Simulation summary

Task: estimate the r²SCAN result for fluorine in an interstitial position (Fᵢ) in a-SrTiO (atomic ratio Sr:Ti:O = 20:20:60) (site-averaged, electron reservoir at the VBM and atomic reservoir of F₂ molecules) (remark: the same calculation in HSE06 failed its lab check; a learned potential made the glass).
Answer: formation energy of the 0 charge state -2.09 eV and formation energy of the -1 charge state -1.70 eV

Q: What does r²SCAN give for interstitial C in amorphous HfO2 (mean over sites, Fermi level at the valence band's top, against graphite) (remark: the same calculation in HSE06 failed its lab check; a learned potential made the glass)?
A: The formation energy of the -2 charge state is 10.16 eV, the formation energy of the -3 charge state is 13.72 eV and the formation energy of the -4 charge state is 16.60 eV.